When a Cr-on-As substitution in As2BaO6 [No. 15] (at (0, 0.69, 0.25), Wyckoff 4e, for the growth condition that minimizes the defect's E_f) is calculated with r²SCAN with HSE06 band edges, the formation energy ΔEf with the Fermi level at the center of the bandgap is 0.61 eV.
We ran r2SCAN on Tb3GaO6 [Cmc21] (at 600 K) and found that its third- to second-order force ratio F3/F2 in percent at classical thermal displacements is 23, its four-phonon percentage of the total scattering rate of heat-carrying phonons is 10 and its percent of lattice heat conduction due to interband phonon tunneling is 18.
We ran r²SCAN+U on Ca2CoNbO6 [No. 14] and found that its volume is 11.0 Å3/atom.
When Co3NbSi5 [No. 119] is calculated with HSE06, the ΔHf is -0.31 eV per atom.
We ran PET-MAD, harmonic, on a structure that the potential relaxed and DFT didn't on CaNb4Pd2 [No. 65] and found that its MLIP-predicted lowest ω_opt(Γ) (< 0 if imaginary) is 3 1/cm, its MLIP highest zone-center phonon frequency without the non-analytical correction is 253 1/cm, its phonon ω_min over cell-doubling q (ML potential, < 0 if imaginary) is -37 1/cm, its most negative phonon frequency (MLIP, 0 if no imaginary modes) is -37 1/cm and its maximum phonon frequency (machine-learning potential) is 267 1/cm.
When holes in AgMgAlF6 [P-31c] is calculated with HSE06 with spin–orbit coupling (remark: The holes are so heavy that they may hop rather than move in bands, which the calculation assumes), the 600 K Seebeck coefficient when doped to 1e+18 carriers per cubic centimeter is 854 uV/K, the 600 K Seebeck coefficient when doped to 1e+19 carriers per cubic centimeter is 655 uV/K, the 600 K Seebeck coefficient when doped to 1e+20 carriers per cubic centimeter is 457 uV/K and the 600 K Seebeck coefficient when doped to 1e+21 carriers per cubic centimeter is 257 uV/K.
We ran r²SCAN+rVV10 on C10H10F2S2 [No. 2] and found that its C45 is 1.1 GPa, its C46 is -1.2 GPa and its C56 is -0.6 GPa.
When the (111) face of L21 InMnNi2 (Ni termination above In) is calculated with r2SCAN, the vacuum work function is 4.37 eV.
When MgHgSe2 [R3m] is calculated with r²SCAN with spin–orbit coupling (remark: The undoped crystal's own electrons and holes change the coefficient by 10 μV/K or more up to 10¹⁸ per cm³ at 600 K and up to 10¹⁹ at 900 K, and the second set's often at heavier doping and lower temperature too. Those values, of which some even have their sign reversed, hang on the gap, and on giving electrons and holes the same relaxation time. r2SCAN usually makes a gap too narrow. HSE06 gives these bands a gap of 1.00 eV), the intrinsic electrical conductivity in the a direction divided by the relaxation time at 300 K is 1.6e-05 ×10¹⁸ per Ω m s, the intrinsic electrical conductivity in the a direction divided by the relaxation time at 600 K is 0.015 ×10¹⁸ per Ω m s, the intrinsic electrical conductivity in the a direction divided by the relaxation time at 900 K is 0.18 ×10¹⁸ per Ω m s, the intrinsic c-axis conductivity per unit relaxation time (σc/τ) at T = 300 K is 8.5e-06 ×10¹⁸ per Ω m s, the intrinsic c-axis conductivity per unit relaxation time (σc/τ) at T = 600 K is 0.0083 ×10¹⁸ per Ω m s and the intrinsic c-axis conductivity per unit relaxation time (σc/τ) at T = 900 K is 0.10 ×10¹⁸ per Ω m s.
We ran TASK on AgCu2Se4V [No. 111] and found that its hole effective mass (harmonic mean over directions) is 0.653 m₀.
We ran r2SCAN on LaF3 (lanthanum trifluoride) [No. 59] and found that its mass density is 6.42 g/cm^3, its formation energy ΔEcp relative to the most competing phases is 95 meV per atom and its E_coh is 6.06 eV per atom. Experiment gives LaF3 (P-3c1) a density of 5.94 g/cm³ (given as specific gravity) and a cohesive energy of 6.13 eV per atom (heats of formation).
We ran HSE06 with spin–orbit coupling on the Ge/Si0.65625Ge0.25Sn0.09375 interface, coherently strained to (001)-oriented Ge and found that its Ev(first layer) - Ev(second layer) is 0.318 eV, its theoretical band gap Eg of the first layer is 0.716 eV and its theoretical band gap Eg of the second layer is 0.665 eV.
When BaCNi [No. 139] is calculated with r2SCAN, the volume is 21.2 Å3/atom.
We ran r2SCAN on KEuCr2O8 [C2/m] and found that its convex hull distance ΔE_hull is 1 meV per atom, its E_coh is 4.97 eV per atom and its mass density is 3.35 g/cm^3.
When C2HfN2W2Zr [No. 12] is calculated with HSE06, the volume is 11.2 Å3/atom.
When Pb2SSnTe2 [No. 139] is calculated with HSE06 (remark: doubtful: the cells may differ in a second way, such as a distortion that only some of them made, so their differences needn't come from the stated change), the theoretical band gap is 0.64 eV.